Computed values

Cu₂MgGeSe₄ (I-4, No. 82) by r2SCAN meta-GGA → hole conductivity effective mass (directional harmonic mean) 0.296 m_0